Simulation summary

cubic CdF<sub>2</sub>(110)/hexagonal GaN(11-20) interface, coincidence cell 3 / r2SCAN+rVV10 with HSE06 band edges / valence offset (film less substrate) -3.54 eV / conduction offset (film less substrate) -1.51 eV